Simulation summary

Compound & Space group & Functional & Remark & Result \\
\hline
cubic ZnCu11Ti4 & Pm-3m & r2SCAN & - & volume of the conventional unit cell 203.4 Å³; number of formula units Z 1 \\
monoclinic IrInFeS5 & Cc & r2SCAN+rVV10 & - & volume of the conventional unit cell (Z = 4) 537.9 Å³ \\
rhombohedral Ir3Ca3Ge5 & R3m & r2SCAN & - & volume of the conventional unit cell (hexagonal axes, Z = 3) 689.4 Å³; volume per atom 20.89 Å³ \\
rhombohedral ordered In0.5Al0.5N & R3m & TPSS & - & volume of the conventional unit cell (hexagonal axes, 12 atoms) 157.6 Å³ \\
Al3N2As & P63mc & PET-OMAD-S (machine-learned potential) & - & volume of the conventional unit cell 165.0 Å³; number of atoms in the cell 12 \\
BaIn4Sn2 & P42/mnm & r2SCAN & - & volume of the conventional unit cell 424.3 Å³; number of atoms in the cell 14 \\
monoclinic Sn2Ag3CuY4 & Cm & GAM & doubtful: it relaxed to a cell whose proportions differ from the given one's by over 8% & volume of the conventional unit cell 478.4 Å³; number of atoms in the cell 20 \\
rhombohedral Lu4SrBa2O9 & R32 & r2SCAN & - & volume of the conventional unit cell (hexagonal axes, Z = 3) 768.2 Å³ \\